Formula	Space group	System	Theory	Remark	Result
NiHf2S4	No. 8	conduction electrons	HSE06+SOC	-	S at carrier concentration 1e+18 cm⁻³ and T = 600 K -672 μV/K; S at carrier concentration 1e+19 cm⁻³ and T = 600 K -475 μV/K; S at carrier concentration 1e+20 cm⁻³ and T = 600 K -280 μV/K; S at carrier concentration 1e+21 cm⁻³ and T = 600 K -103 μV/K
Na3AlP2	Ibam	holes	HSE06+SOC	-	S at carrier concentration 1e+18 cm⁻³ and T = 600 K 751 μV/K; S at carrier concentration 1e+19 cm⁻³ and T = 600 K 553 μV/K; S at carrier concentration 1e+20 cm⁻³ and T = 600 K 355 μV/K; S at carrier concentration 1e+21 cm⁻³ and T = 600 K 163 μV/K
ZnGa2Se2S2	No. 5	holes in the valence band	r2SCAN+SOC	-	S at carrier concentration 1e+18 cm⁻³ and T = 600 K 650 μV/K; S at carrier concentration 1e+19 cm⁻³ and T = 600 K 454 μV/K; S at carrier concentration 1e+20 cm⁻³ and T = 600 K 271 μV/K; S at carrier concentration 1e+21 cm⁻³ and T = 600 K 135 μV/K
cadmium telluromolybdate	No. 113	conduction electrons	r2SCAN+SOC	-	S at carrier concentration 1e+18 cm⁻³ and T = 600 K -769 μV/K; S at carrier concentration 1e+19 cm⁻³ and T = 600 K -570 μV/K; S at carrier concentration 1e+20 cm⁻³ and T = 600 K -372 μV/K; S at carrier concentration 1e+21 cm⁻³ and T = 600 K -176 μV/K
CdCN3H6Br3	C2/c	electrons	r2SCAN+SOC	-	S at carrier concentration 1e+18 cm⁻³ and T = 600 K -490 μV/K; S at carrier concentration 1e+19 cm⁻³ and T = 600 K -295 μV/K; S at carrier concentration 1e+20 cm⁻³ and T = 600 K -123 μV/K
Ag2MgSiSe4	No. 121	conduction electrons	r2SCAN+SOC	-	S at carrier concentration 1e+18 cm⁻³ and T = 600 K -362 μV/K; S at carrier concentration 1e+19 cm⁻³ and T = 600 K -178 μV/K; S at carrier concentration 1e+20 cm⁻³ and T = 600 K -57 μV/K
Sc2GeTe4	No. 12	holes in the valence band	r2SCAN+SOC	The undoped crystal's own electrons and holes change the coefficient by 10 μV/K or more up to 10¹⁹ per cm³ at 600 K and up to 10²⁰ at 900 K, and the second set's often at heavier doping and lower temperature too. Those values, of which some even have their sign reversed, hang on the gap, and on giving electrons and holes the same relaxation time. r2SCAN usually makes a gap too narrow. HSE06 gives these bands a gap of 0.66 eV	S at carrier concentration 1e+18 cm⁻³ and T = 600 K -17 μV/K; S at carrier concentration 1e+19 cm⁻³ and T = 600 K 316 μV/K; S at carrier concentration 1e+20 cm⁻³ and T = 600 K 201 μV/K; S at carrier concentration 1e+21 cm⁻³ and T = 600 K 79 μV/K
MgGa2SnN4	No. 121	conduction electrons	HSE06+SOC	-	S at carrier concentration 1e+18 cm⁻³ and T = 600 K -368 μV/K; S at carrier concentration 1e+19 cm⁻³ and T = 600 K -182 μV/K; S at carrier concentration 1e+20 cm⁻³ and T = 600 K -57 μV/K
Pb2CdO2Cl2	No. 12	conduction electrons	HSE06+SOC	-	S at carrier concentration 1e+18 cm⁻³ and T = 600 K -567 μV/K; S at carrier concentration 1e+19 cm⁻³ and T = 600 K -370 μV/K; S at carrier concentration 1e+20 cm⁻³ and T = 600 K -182 μV/K; S at carrier concentration 1e+21 cm⁻³ and T = 600 K -44 μV/K
La3SbO7	No. 63	conduction electrons	r2SCAN+SOC	-	S at carrier concentration 1e+18 cm⁻³ and T = 600 K -527 μV/K; S at carrier concentration 1e+19 cm⁻³ and T = 600 K -331 μV/K; S at carrier concentration 1e+20 cm⁻³ and T = 600 K -151 μV/K; S at carrier concentration 1e+21 cm⁻³ and T = 600 K -42 μV/K
Cs2Ni3Se4	No. 69	holes in the valence band	r2SCAN+SOC	The undoped crystal's own electrons and holes change the coefficient by 10 μV/K or more up to 10¹⁸ per cm³ at 600 K and up to 10¹⁹ at 900 K, and the second set's often at heavier doping and lower temperature too. Those values, of which some even have their sign reversed, hang on the gap, and on giving electrons and holes the same relaxation time. r2SCAN usually makes a gap too narrow. HSE06 gives these bands a gap of 1.93 eV	S at carrier concentration 1e+18 cm⁻³ and T = 600 K 646 μV/K; S at carrier concentration 1e+19 cm⁻³ and T = 600 K 509 μV/K; S at carrier concentration 1e+20 cm⁻³ and T = 600 K 312 μV/K; S at carrier concentration 1e+21 cm⁻³ and T = 600 K 113 μV/K
CaAgScF6	No. 102	holes in the valence band	r2SCAN+SOC	The holes are so heavy that they may hop rather than move in bands, which the calculation assumes	S at carrier concentration 1e+18 cm⁻³ and T = 600 K 825 μV/K; S at carrier concentration 1e+19 cm⁻³ and T = 600 K 626 μV/K; S at carrier concentration 1e+20 cm⁻³ and T = 600 K 427 μV/K; S at carrier concentration 1e+21 cm⁻³ and T = 600 K 224 μV/K
PtGeS3	C2/m	electrons	HSE06+SOC	-	S at carrier concentration 1e+18 cm⁻³ and T = 600 K -460 μV/K; S at carrier concentration 1e+19 cm⁻³ and T = 600 K -267 μV/K; S at carrier concentration 1e+20 cm⁻³ and T = 600 K -108 μV/K
Ba2SrTi2O7	No. 139	holes in the valence band	r2SCAN+SOC	-	S at carrier concentration 1e+18 cm⁻³ and T = 600 K 853 μV/K; S at carrier concentration 1e+19 cm⁻³ and T = 600 K 655 μV/K; S at carrier concentration 1e+20 cm⁻³ and T = 600 K 456 μV/K; S at carrier concentration 1e+21 cm⁻³ and T = 600 K 258 μV/K
KAg2SbS4	No. 121	conduction electrons	HSE06+SOC	-	S at carrier concentration 1e+18 cm⁻³ and T = 600 K -418 μV/K; S at carrier concentration 1e+19 cm⁻³ and T = 600 K -227 μV/K; S at carrier concentration 1e+20 cm⁻³ and T = 600 K -78 μV/K
CdSnSbAs	No. 9	holes in the valence band	r2SCAN+SOC	The undoped crystal's own electrons and holes change the coefficient by 10 μV/K or more up to 10¹⁹ per cm³ at 300 K, up to 10¹⁹ at 600 K and up to 10²⁰ at 900 K, and the second set's often at heavier doping and lower temperature too. Those values, of which some even have their sign reversed, hang on the gap, and on giving electrons and holes the same relaxation time. r2SCAN usually makes a gap too narrow. HSE06 gives these bands a gap of 0.09 eV	S at carrier concentration 1e+18 cm⁻³ and T = 600 K -40 μV/K; S at carrier concentration 1e+19 cm⁻³ and T = 600 K 139 μV/K; S at carrier concentration 1e+20 cm⁻³ and T = 600 K 153 μV/K; S at carrier concentration 1e+21 cm⁻³ and T = 600 K 65 μV/K
CaSn2O5	P-1	electrons	r2SCAN+SOC	-	S at carrier concentration 1e+18 cm⁻³ and T = 600 K -443 μV/K; S at carrier concentration 1e+19 cm⁻³ and T = 600 K -250 μV/K; S at carrier concentration 1e+20 cm⁻³ and T = 600 K -92 μV/K
Ba2Sb2O2Se3	No. 12	conduction electrons	HSE06+SOC	-	S at carrier concentration 1e+18 cm⁻³ and T = 600 K -618 μV/K; S at carrier concentration 1e+19 cm⁻³ and T = 600 K -420 μV/K; S at carrier concentration 1e+20 cm⁻³ and T = 600 K -220 μV/K; S at carrier concentration 1e+21 cm⁻³ and T = 600 K -26 μV/K
Al2(CN2)3	R-3c	electrons	r2SCAN+SOC	-	S at carrier concentration 1e+18 cm⁻³ and T = 600 K -590 μV/K; S at carrier concentration 1e+19 cm⁻³ and T = 600 K -393 μV/K; S at carrier concentration 1e+20 cm⁻³ and T = 600 K -205 μV/K; S at carrier concentration 1e+21 cm⁻³ and T = 600 K -76 μV/K
Mg2InSbN4	No. 31	holes in the valence band	r2SCAN+SOC	-	S at carrier concentration 1e+18 cm⁻³ and T = 600 K 741 μV/K; S at carrier concentration 1e+19 cm⁻³ and T = 600 K 544 μV/K; S at carrier concentration 1e+20 cm⁻³ and T = 600 K 350 μV/K; S at carrier concentration 1e+21 cm⁻³ and T = 600 K 181 μV/K
BeO	P42/mnm	holes	HSE06+SOC	-	S at carrier concentration 1e+18 cm⁻³ and T = 600 K 740 μV/K; S at carrier concentration 1e+19 cm⁻³ and T = 600 K 542 μV/K; S at carrier concentration 1e+20 cm⁻³ and T = 600 K 346 μV/K; S at carrier concentration 1e+21 cm⁻³ and T = 600 K 163 μV/K
cooperite (platinum(II) sulfide)	-	conduction electrons	HSE06+SOC	-	S at carrier concentration 1e+18 cm⁻³ and T = 600 K -590 μV/K; S at carrier concentration 1e+19 cm⁻³ and T = 600 K -393 μV/K; S at carrier concentration 1e+20 cm⁻³ and T = 600 K -208 μV/K; S at carrier concentration 1e+21 cm⁻³ and T = 600 K -83 μV/K
SrPdF6	No. 148	holes in the valence band	HSE06+SOC	The holes are so heavy that they may hop rather than move in bands, which the calculation assumes	S at carrier concentration 1e+18 cm⁻³ and T = 600 K 853 μV/K; S at carrier concentration 1e+19 cm⁻³ and T = 600 K 655 μV/K; S at carrier concentration 1e+20 cm⁻³ and T = 600 K 456 μV/K; S at carrier concentration 1e+21 cm⁻³ and T = 600 K 257 μV/K
Li3N	P6/mmm	holes	HSE06+SOC	-	S at carrier concentration 1e+18 cm⁻³ and T = 600 K 716 μV/K; S at carrier concentration 1e+19 cm⁻³ and T = 600 K 518 μV/K; S at carrier concentration 1e+20 cm⁻³ and T = 600 K 323 μV/K; S at carrier concentration 1e+21 cm⁻³ and T = 600 K 147 μV/K
ilmenite lithium niobate	-	holes in the valence band	HSE06+SOC	-	S at carrier concentration 1e+18 cm⁻³ and T = 600 K 822 μV/K; S at carrier concentration 1e+19 cm⁻³ and T = 600 K 623 μV/K; S at carrier concentration 1e+20 cm⁻³ and T = 600 K 425 μV/K; S at carrier concentration 1e+21 cm⁻³ and T = 600 K 230 μV/K
indium(I) sulfide	No. 157	conduction electrons	HSE06+SOC	-	S at carrier concentration 1e+18 cm⁻³ and T = 600 K 67 μV/K; S at carrier concentration 1e+19 cm⁻³ and T = 600 K 66 μV/K; S at carrier concentration 1e+20 cm⁻³ and T = 600 K 46 μV/K; S at carrier concentration 1e+21 cm⁻³ and T = 600 K -71 μV/K
YAgO2	No. 194	conduction electrons	r2SCAN+SOC	-	S at carrier concentration 1e+18 cm⁻³ and T = 600 K -537 μV/K; S at carrier concentration 1e+19 cm⁻³ and T = 600 K -341 μV/K; S at carrier concentration 1e+20 cm⁻³ and T = 600 K -158 μV/K
CuNb13O33	No. 12	conduction electrons	r2SCAN+SOC	The undoped crystal's own electrons and holes change the coefficient by 10 μV/K or more up to 10¹⁸ per cm³ at 900 K, and the second set's often at heavier doping and lower temperature too. Those values hang on the gap, and on giving electrons and holes the same relaxation time. r2SCAN usually makes a gap too narrow. HSE06 gives these bands a gap of 1.95 eV	S at carrier concentration 1e+18 cm⁻³ and T = 600 K -573 μV/K; S at carrier concentration 1e+19 cm⁻³ and T = 600 K -375 μV/K; S at carrier concentration 1e+20 cm⁻³ and T = 600 K -177 μV/K; S at carrier concentration 1e+21 cm⁻³ and T = 600 K -50 μV/K
Zr2FePdBi2	I-42d	electrons	r2SCAN+SOC	The undoped crystal's own electrons and holes change the coefficient by 10 μV/K or more up to 10¹⁸ per cm³ at 600 K and up to 10¹⁹ at 900 K, and the second set's often at heavier doping and lower temperature too. Those values hang on the gap, and on giving electrons and holes the same relaxation time. HSE06 gives these bands a gap of 1.00 eV	S at carrier concentration 1e+18 cm⁻³ and T = 600 K -605 μV/K; S at carrier concentration 1e+19 cm⁻³ and T = 600 K -462 μV/K; S at carrier concentration 1e+20 cm⁻³ and T = 600 K -272 μV/K; S at carrier concentration 1e+21 cm⁻³ and T = 600 K -123 μV/K
Cd3BeO4	No. 31	conduction electrons	r2SCAN+SOC	The undoped crystal's own electrons and holes change the coefficient by 10 μV/K or more up to 10¹⁸ per cm³ at 900 K, and the second set's often at heavier doping and lower temperature too. Those values hang on the gap, and on giving electrons and holes the same relaxation time. r2SCAN usually makes a gap too narrow. HSE06 gives these bands a gap of 1.84 eV	S at carrier concentration 1e+18 cm⁻³ and T = 600 K -379 μV/K; S at carrier concentration 1e+19 cm⁻³ and T = 600 K -193 μV/K; S at carrier concentration 1e+20 cm⁻³ and T = 600 K -66 μV/K
Al3BN4	No. 8	holes in the valence band	HSE06+SOC	-	S at carrier concentration 1e+18 cm⁻³ and T = 600 K 707 μV/K; S at carrier concentration 1e+19 cm⁻³ and T = 600 K 509 μV/K; S at carrier concentration 1e+20 cm⁻³ and T = 600 K 317 μV/K; S at carrier concentration 1e+21 cm⁻³ and T = 600 K 157 μV/K
calcium indate	No. 62	holes in the valence band	r2SCAN+SOC	-	S at carrier concentration 1e+18 cm⁻³ and T = 600 K 844 μV/K; S at carrier concentration 1e+19 cm⁻³ and T = 600 K 646 μV/K; S at carrier concentration 1e+20 cm⁻³ and T = 600 K 447 μV/K; S at carrier concentration 1e+21 cm⁻³ and T = 600 K 249 μV/K